First-principles data

- orthorhombic Ti2O3F in Pnnm, no. 58: r2SCAN+U bulk over shear modulus 1.93, longitudinal sound speed 9.28 km/s, transverse sound speed 5.14 km/s, mean sound speed 5.72 km/s, Debye temperature 776 K, minimum lattice thermal conductivity 2.3 W/(m K)